Simulation summary

## Au8GaGe2 (P2/m)
r2SCAN results
V_zz(Ga): 5.88 ×10²¹ V/m²
η_Q(Ga): 0.76
magnitude of the Ga quadrupole coupling constant: 24.3 MHz
highest-frequency Ga NQR line: 13.3 MHz
V_zz(Ge): -2.77 ×10²¹ V/m²
η_Q(Ge): 0.72

## Ru2SbAs3 (Pm)
r2SCAN results
G: 107 GPa
Young's modulus: 259 GPa
Poisson's ratio: 0.21
crystallographic density D_x: 8.42 g/cm³
bulk modulus under hydrostatic loading: 148 GPa
universal anisotropy index A^U: 0.47